## Pt2SbTe3 (space group P-3m1)
r2SCAN+rVV10 results
L* value: 82
CIELAB a*: -2
CIELAB yellow-blue coordinate b*: 0.00
C* (CIELAB color): 2

## Al3Ta3Ti2 (space group Pmmm)
r²SCAN results
L* value: 78
CIELAB a*: 2
CIELAB yellow-blue coordinate b*: 3
C* (CIELAB color): 4

## Y2IrPd (space group P4/mmm)
r²SCAN results
L* value: 72
CIELAB a*: 9
CIELAB yellow-blue coordinate b*: 8
C* (CIELAB color): 12

## Sn3Ni5Ca (space group Cmcm)
r²SCAN results
L* value: 76
CIELAB a*: 2
CIELAB yellow-blue coordinate b*: 7
C* (CIELAB color): 7

## YCuGe3 (space group P2/m)
r²SCAN results
L* value: 81
CIELAB a*: 1
CIELAB yellow-blue coordinate b*: 1
C* (CIELAB color): 2

## Mo3Hf (space group Immm)
r²SCAN results
L* value: 82
CIELAB a*: 1
CIELAB yellow-blue coordinate b*: 3
C* (CIELAB color): 3

## La2Ir4AlSn3 (space group P-4m2)
r²SCAN results
L* value: 75
CIELAB a*: -1
CIELAB yellow-blue coordinate b*: 1
C* (CIELAB color): 1

## Pt2Li3As (space group I4_1/amd)
r²SCAN results
L* value: 78
CIELAB a*: -1
CIELAB yellow-blue coordinate b*: -1
C* (CIELAB color): 2

## Fe3TaB2 (space group P6/mmm)
r²SCAN results
L* value: 77
CIELAB a*: 0.00
CIELAB yellow-blue coordinate b*: -1
C* (CIELAB color): 1

## Au4AgSr2Ge3 (space group P-4m2)
r²SCAN results
L* value: 81
CIELAB a*: -4
CIELAB yellow-blue coordinate b*: 1
C* (CIELAB color): 4

## AuRhZr2 (space group P4/mmm)
r²SCAN results
L* value: 77
CIELAB a*: 5
CIELAB yellow-blue coordinate b*: 19
C* (CIELAB color): 19

## GaCuRh2Y4 (space group P4/mmm)
r²SCAN results
L* value: 67
CIELAB a*: 5
CIELAB yellow-blue coordinate b*: 0.00
C* (CIELAB color): 5

## SnPd6Ca2 (space group C2/m)
r²SCAN results
L* value: 80
CIELAB a*: -1
CIELAB yellow-blue coordinate b*: 4
C* (CIELAB color): 4

## MgZr4Co5 (space group P4/mmm)
r²SCAN results
L* value: 75
CIELAB a*: 0.00
CIELAB yellow-blue coordinate b*: -1
C* (CIELAB color): 1

## CrMo6W (space group P4/mmm)
r²SCAN results
L* value: 82
CIELAB a*: -2
CIELAB yellow-blue coordinate b*: 1
C* (CIELAB color): 2

## Zn12CuPd3 (space group P4/mmm)
r²SCAN results
L* value: 85
CIELAB a*: 0.00
CIELAB yellow-blue coordinate b*: 5
C* (CIELAB color): 5

## ZnScGe (space group P6_3/mmc)
r²SCAN results
L* value: 78
CIELAB a*: 2
CIELAB yellow-blue coordinate b*: 0.00
C* (CIELAB color): 2

## Al4Ag6Ca (space group P-6m2)
r²SCAN results
L* value: 86
CIELAB a*: 2
CIELAB yellow-blue coordinate b*: 5
C* (CIELAB color): 5

## AuTi3C (space group Cmcm)
r²SCAN results
L* value: 76
CIELAB a*: 2
CIELAB yellow-blue coordinate b*: 7
C* (CIELAB color): 7

## Ga5Ir4Ru (space group P4/mmm)
r²SCAN results
L* value: 73
CIELAB a*: 2
CIELAB yellow-blue coordinate b*: 2
C* (CIELAB color): 3

## SnPdAu2 (space group F-43m)
r²SCAN results
L* value: 77
CIELAB a*: -3
CIELAB yellow-blue coordinate b*: -1
C* (CIELAB color): 3

## Sn3Hf5Ge (space group P6_3/mcm)
r²SCAN results
L* value: 76
CIELAB a*: -1
CIELAB yellow-blue coordinate b*: 4
C* (CIELAB color): 4

## Ni6BP2 (space group P-62m)
r²SCAN results
L* value: 78
CIELAB a*: -1
CIELAB yellow-blue coordinate b*: -1
C* (CIELAB color): 1

## SrAu2In2 (space group P4/nmm)
r²SCAN results
L* value: 88
CIELAB a*: -2
CIELAB yellow-blue coordinate b*: 6
C* (CIELAB color): 6